crystal & space group & functional & remark & result \\
\hline
La4N2SeTe2 & No. 12 & HSE06+SOC & - & intrinsic carrier conc. (T = 600 K) 8.7e+14 per cm³; intrinsic carrier conc. (T = 900 K) 8.9e+16 per cm³ \\
Ba2Ca2P2Se & No. 139 & HSE06+SOC & - & intrinsic carrier conc. (T = 600 K) 3.9e+15 per cm³; intrinsic carrier conc. (T = 900 K) 2e+17 per cm³ \\
Cu2InAlSe2S2 & P1 & HSE06+SOC & - & intrinsic carrier conc. (T = 900 K) 9.8e+14 per cm³ \\
CuMgO4V & No. 63 & r2SCAN+SOC & The undoped crystal's own electrons and holes change the coefficient by 10 μV/K or more up to 10¹⁸ per cm³ at 900 K, and the second set's often at heavier doping and lower temperature too. Those values hang on the gap, and on giving electrons and holes the same relaxation time. r2SCAN usually makes a gap too narrow. HSE06 gives these bands a gap of 2.62 eV & intrinsic carrier conc. (T = 600 K) 3.8e+15 per cm³; intrinsic carrier conc. (T = 900 K) 5.3e+17 per cm³ \\
Y3AgO6 & P-1 & r2SCAN+SOC & The undoped crystal's own electrons and holes change the coefficient by 10 μV/K or more up to 10¹⁸ per cm³ at 900 K, and the second set's often at heavier doping and lower temperature too. Those values hang on the gap, and on giving electrons and holes the same relaxation time. r2SCAN usually makes a gap too narrow. HSE06 gives these bands a gap of 2.47 eV & intrinsic carrier conc. (T = 900 K) 1.1e+17 per cm³ \\
PdSr & No. 63 & r2SCAN+SOC & The undoped crystal's own electrons and holes change the coefficient by 10 μV/K or more up to 10²¹ per cm³ at 300 K, up to 10²¹ at 600 K and up to 10²¹ at 900 K, and the second set's often at heavier doping and lower temperature too. Those values, of which some even have their sign reversed, hang on the overlap, and on giving electrons and holes the same relaxation time & intrinsic carrier conc. (T = 300 K) 2.7e+20 per cm³; intrinsic carrier conc. (T = 600 K) 3.9e+20 per cm³; intrinsic carrier conc. (T = 900 K) 5.4e+20 per cm³ \\
BeGeSb2 & No. 122 & HSE06+SOC & - & intrinsic carrier conc. (T = 300 K) 5.9e+15 per cm³; intrinsic carrier conc. (T = 600 K) 6.4e+17 per cm³; intrinsic carrier conc. (T = 900 K) 4.2e+18 per cm³ \\
Ag3S8TiY3 & No. 166 & r2SCAN+SOC & The undoped crystal's own electrons and holes change the coefficient by 10 μV/K or more up to 10¹⁹ per cm³ at 900 K, and the second set's often at heavier doping and lower temperature too. Those values hang on the gap, and on giving electrons and holes the same relaxation time. r2SCAN usually makes a gap too narrow. HSE06 gives these bands a gap of 1.70 eV & intrinsic carrier conc. (T = 600 K) 9.8e+16 per cm³; intrinsic carrier conc. (T = 900 K) 3.3e+18 per cm³ \\
O2Tb2Te & No. 139 & HSE & - & intrinsic carrier conc. (T = 900 K) 5.4e+15 per cm³ \\
KAg2SbS4 & I-42m & r2SCAN+SOC & The undoped crystal's own electrons and holes change the coefficient by 10 μV/K or more up to 10¹⁹ per cm³ at 900 K, and the second set's often at heavier doping and lower temperature too. Those values hang on the gap, and on giving electrons and holes the same relaxation time. r2SCAN usually makes a gap too narrow. HSE06 gives these bands a gap of 1.28 eV & intrinsic carrier conc. (T = 300 K) 4.4e+13 per cm³; intrinsic carrier conc. (T = 600 K) 5.2e+16 per cm³; intrinsic carrier conc. (T = 900 K) 7.9e+17 per cm³ \\
As4Ca3Cu2Zn2 & No. 164 & HSE06+SOC & - & intrinsic carrier conc. (T = 300 K) 7.2e+13 per cm³; intrinsic carrier conc. (T = 600 K) 1.1e+17 per cm³; intrinsic carrier conc. (T = 900 K) 1.7e+18 per cm³ \\
ordered CdTe0.5Se0.5 & No. 115 & HSE06+SOC & - & intrinsic carrier conc. (T = 600 K) 2.1e+14 per cm³; intrinsic carrier conc. (T = 900 K) 1.6e+16 per cm³ \\
hexagonal BaZrSe3 & P63/mmc & r2SCAN+SOC & The undoped crystal's own electrons and holes change the coefficient by 10 μV/K or more up to 10¹⁹ per cm³ at 300 K, up to 10²⁰ at 600 K and up to 10²⁰ at 900 K, and the second set's often at heavier doping and lower temperature too. Those values hang on the gap, and on giving electrons and holes the same relaxation time. r2SCAN can close a real gap. HSE06 gives these bands a gap of 0.02 eV & intrinsic carrier conc. (T = 300 K) 1.2e+19 per cm³; intrinsic carrier conc. (T = 600 K) 5e+19 per cm³; intrinsic carrier conc. (T = 900 K) 1.2e+20 per cm³ \\
AgInTe2 & Pna21 & r2SCAN+SOC & The undoped crystal's own electrons and holes change the coefficient by 10 μV/K or more up to 10¹⁸ per cm³ at 600 K and up to 10¹⁹ at 900 K, and the second set's often at heavier doping and lower temperature too. Those values, of which some even have their sign reversed, hang on the gap, and on giving electrons and holes the same relaxation time. r2SCAN usually makes a gap too narrow. HSE06 gives these bands a gap of 0.85 eV & intrinsic carrier conc. (T = 300 K) 1.8e+14 per cm³; intrinsic carrier conc. (T = 600 K) 7.1e+16 per cm³; intrinsic carrier conc. (T = 900 K) 7.3e+17 per cm³ \\
C6H4N10S2Zn & C2/c & r2SCAN+SOC & The undoped crystal's own electrons and holes change the coefficient by 10 μV/K or more up to 10¹⁸ per cm³ at 900 K, and the second set's often at heavier doping and lower temperature too. Those values hang on the gap, and on giving electrons and holes the same relaxation time. r2SCAN usually makes a gap too narrow. HSE06 gives these bands a gap of 2.39 eV; The holes are so heavy that they may hop rather than move in bands, which the calculation assumes & intrinsic carrier conc. (T = 900 K) 1.1e+17 per cm³ \\
Ag3PTe4 & No. 31 & HSE06+SOC & - & intrinsic carrier conc. (T = 300 K) 1.2e+14 per cm³; intrinsic carrier conc. (T = 600 K) 1.2e+17 per cm³; intrinsic carrier conc. (T = 900 K) 1.9e+18 per cm³ \\
L12 ZrPt3 & Pm-3m & HSE06+SOC & - & intrinsic carrier conc. (T = 300 K) 5.2e+20 per cm³; intrinsic carrier conc. (T = 600 K) 5.3e+20 per cm³; intrinsic carrier conc. (T = 900 K) 5.6e+20 per cm³ \\
hexagonal BiRb3 & - & r2SCAN+SOC & The undoped crystal's own electrons and holes change the coefficient by 10 μV/K or more up to 10²⁰ per cm³ at 300 K, up to 10²¹ at 600 K and up to 10²¹ at 900 K, and the second set's often at heavier doping and lower temperature too. Those values, of which some even have their sign reversed, hang on the overlap, and on giving electrons and holes the same relaxation time. r2SCAN can close a real gap. HSE06 gives these bands no gap & intrinsic carrier conc. (T = 300 K) 7.3e+18 per cm³; intrinsic carrier conc. (T = 600 K) 2.6e+19 per cm³; intrinsic carrier conc. (T = 900 K) 5.5e+19 per cm³ \\